First-principles data

Mn3Hg2O8 [C2/m]
functional: r2SCAN+U
vibrational free energy (50 K): 68 meV/atom
vibrational free energy (100 K): 66 meV/atom
vibrational free energy (200 K): 57 meV/atom
vibrational free energy (298 K): 41 meV/atom
vibrational free energy (600 K): -45 meV/atom
vibrational free energy (1000 K): -214 meV/atom

Ti4K2O9 [C2/m]
functional: r2SCAN
vibrational free energy (50 K): 67 meV/atom
vibrational free energy (100 K): 66 meV/atom
vibrational free energy (200 K): 57 meV/atom
vibrational free energy (298 K): 40 meV/atom
vibrational free energy (600 K): -46 meV/atom
vibrational free energy (1000 K): -216 meV/atom

CaN6 [Fddd]
functional: r2SCAN
vibrational free energy (50 K): 109 meV/atom
vibrational free energy (100 K): 107 meV/atom
vibrational free energy (200 K): 97 meV/atom
vibrational free energy (298 K): 81 meV/atom
vibrational free energy (600 K): -1 meV/atom
vibrational free energy (1000 K): -159 meV/atom

RhInF6 [R-3]
functional: r2SCAN
vibrational free energy (50 K): 55 meV/atom
vibrational free energy (100 K): 53 meV/atom
vibrational free energy (200 K): 41 meV/atom
vibrational free energy (298 K): 21 meV/atom
vibrational free energy (600 K): -78 meV/atom
vibrational free energy (1000 K): -267 meV/atom

Ho2O6S [C2/c]
functional: r2SCAN
vibrational free energy (50 K): 82 meV/atom
vibrational free energy (100 K): 80 meV/atom
vibrational free energy (200 K): 71 meV/atom
vibrational free energy (298 K): 55 meV/atom
vibrational free energy (600 K): -28 meV/atom
vibrational free energy (1000 K): -190 meV/atom

Cs2CaThTe4 [P2/m]
functional: r2SCAN+rVV10
vibrational free energy (50 K): 15 meV/atom
vibrational free energy (100 K): 5 meV/atom
vibrational free energy (200 K): -28 meV/atom
vibrational free energy (298 K): -73 meV/atom
vibrational free energy (600 K): -257 meV/atom
vibrational free energy (1000 K): -562 meV/atom

Y6UO12 [R-3]
functional: r2SCAN
vibrational free energy (50 K): 60 meV/atom
vibrational free energy (100 K): 58 meV/atom
vibrational free energy (200 K): 49 meV/atom
vibrational free energy (298 K): 31 meV/atom
vibrational free energy (600 K): -59 meV/atom
vibrational free energy (1000 K): -236 meV/atom

YB6 [Pm-3m]
functional: r2SCAN
vibrational free energy (50 K): 113 meV/atom
vibrational free energy (100 K): 111 meV/atom
vibrational free energy (200 K): 103 meV/atom
vibrational free energy (298 K): 91 meV/atom
vibrational free energy (600 K): 27 meV/atom
vibrational free energy (1000 K): -106 meV/atom

BaSbF5 [Pbcm]
functional: r2SCAN
vibrational free energy (50 K): 40 meV/atom
vibrational free energy (100 K): 36 meV/atom
vibrational free energy (200 K): 18 meV/atom
vibrational free energy (298 K): -9 meV/atom
vibrational free energy (600 K): -134 meV/atom
vibrational free energy (1000 K): -358 meV/atom

MoZrBa2O6 [I4/mmm]
functional: r2SCAN+U
vibrational free energy (50 K): 55 meV/atom
vibrational free energy (100 K): 52 meV/atom
vibrational free energy (200 K): 41 meV/atom
vibrational free energy (298 K): 20 meV/atom
vibrational free energy (600 K): -81 meV/atom
vibrational free energy (1000 K): -272 meV/atom

LiEu2CN2I3 [Fd-3m]
functional: r2SCAN
vibrational free energy (50 K): 51 meV/atom
vibrational free energy (100 K): 45 meV/atom
vibrational free energy (200 K): 21 meV/atom
vibrational free energy (298 K): -12 meV/atom
vibrational free energy (600 K): -153 meV/atom
vibrational free energy (1000 K): -397 meV/atom

TiCo2Si [Fm-3m]
functional: r2SCAN
vibrational free energy (50 K): 47 meV/atom
vibrational free energy (100 K): 46 meV/atom
vibrational free energy (200 K): 36 meV/atom
vibrational free energy (298 K): 17 meV/atom
vibrational free energy (600 K): -83 meV/atom
vibrational free energy (1000 K): -272 meV/atom

Ca2Ba3Si2N6 [C2/c]
functional: r2SCAN
vibrational free energy (50 K): 64 meV/atom
vibrational free energy (100 K): 62 meV/atom
vibrational free energy (200 K): 50 meV/atom
vibrational free energy (298 K): 30 meV/atom
vibrational free energy (600 K): -66 meV/atom
vibrational free energy (1000 K): -249 meV/atom

double perovskite InSr2SbO6
functional: r2SCAN
vibrational free energy (50 K): 58 meV/atom
vibrational free energy (100 K): 56 meV/atom
vibrational free energy (200 K): 45 meV/atom
vibrational free energy (298 K): 25 meV/atom
vibrational free energy (600 K): -72 meV/atom
vibrational free energy (1000 K): -257 meV/atom

Zr3HfS8 [R-3m]
functional: r2SCAN+rVV10
vibrational free energy (50 K): 40 meV/atom
vibrational free energy (100 K): 37 meV/atom
vibrational free energy (200 K): 21 meV/atom
vibrational free energy (298 K): -4 meV/atom
vibrational free energy (600 K): -123 meV/atom
vibrational free energy (1000 K): -339 meV/atom

In2BaP2 [P63/mmc]
functional: r2SCAN+rVV10
vibrational free energy (50 K): 29 meV/atom
vibrational free energy (100 K): 25 meV/atom
vibrational free energy (200 K): 3 meV/atom
vibrational free energy (298 K): -29 meV/atom
vibrational free energy (600 K): -171 meV/atom
vibrational free energy (1000 K): -419 meV/atom

CrLiRb2I6 [C2/m]
functional: r2SCAN+U+rVV10
vibrational free energy (50 K): 15 meV/atom
vibrational free energy (100 K): 5 meV/atom
vibrational free energy (200 K): -31 meV/atom
vibrational free energy (298 K): -78 meV/atom
vibrational free energy (600 K): -266 meV/atom
vibrational free energy (1000 K): -576 meV/atom

SrMgCr(PO4)2 [P-1]
functional: r2SCAN+U
vibrational free energy (50 K): 86 meV/atom
vibrational free energy (100 K): 85 meV/atom
vibrational free energy (200 K): 77 meV/atom
vibrational free energy (298 K): 62 meV/atom
vibrational free energy (600 K): -14 meV/atom
vibrational free energy (1000 K): -168 meV/atom

MgFe6Ge6 [P6/mmm]
functional: r2SCAN
vibrational free energy (50 K): 35 meV/atom
vibrational free energy (100 K): 32 meV/atom
vibrational free energy (200 K): 17 meV/atom
vibrational free energy (298 K): -9 meV/atom
vibrational free energy (600 K): -131 meV/atom
vibrational free energy (1000 K): -352 meV/atom

MnCoGe [P3m1]
functional: r2SCAN
vibrational free energy (50 K): 34 meV/atom
vibrational free energy (100 K): 31 meV/atom
vibrational free energy (200 K): 14 meV/atom
vibrational free energy (298 K): -13 meV/atom
vibrational free energy (600 K): -139 meV/atom
vibrational free energy (1000 K): -366 meV/atom

SnZnTeO6 [P321]
functional: r2SCAN
vibrational free energy (50 K): 72 meV/atom
vibrational free energy (100 K): 70 meV/atom
vibrational free energy (200 K): 62 meV/atom
vibrational free energy (298 K): 47 meV/atom
vibrational free energy (600 K): -34 meV/atom
vibrational free energy (1000 K): -196 meV/atom

CsF2 [I4/mmm]
functional: r2SCAN
vibrational free energy (50 K): 23 meV/atom
vibrational free energy (100 K): 16 meV/atom
vibrational free energy (200 K): -12 meV/atom
vibrational free energy (298 K): -51 meV/atom
vibrational free energy (600 K): -214 meV/atom
vibrational free energy (1000 K): -489 meV/atom

Mg2VO3(PO4) [Cm]
functional: r2SCAN
vibrational free energy (50 K): 86 meV/atom
vibrational free energy (100 K): 85 meV/atom
vibrational free energy (200 K): 78 meV/atom
vibrational free energy (298 K): 64 meV/atom
vibrational free energy (600 K): -9 meV/atom
vibrational free energy (1000 K): -158 meV/atom

AlTi3C4 [Pm-3m]
functional: r2SCAN
vibrational free energy (50 K): 79 meV/atom
vibrational free energy (100 K): 78 meV/atom
vibrational free energy (200 K): 74 meV/atom
vibrational free energy (298 K): 63 meV/atom
vibrational free energy (600 K): -4 meV/atom
vibrational free energy (1000 K): -146 meV/atom